triclinic SnMo2Se5 (P1)
functional: r²SCAN+rVV10
magnetic moment: 0.00 μB per atom

monoclinic BiSc2Se5 (C2/m)
functional: r²SCAN+rVV10
magnetic moment: 0.00 μB per atom